Calculated properties

Crystal	Space group	Theory	Remark	Magnetic moment [μB/formula unit]
hexagonal Nb4VSe8	P63/mmc, no. 194	r2SCAN+D3(BJ)	other calculations of this phase find no net moment	1.80
tetragonal TcCoIn	I4mm, no. 107	DFT (r2SCAN)	-	1.27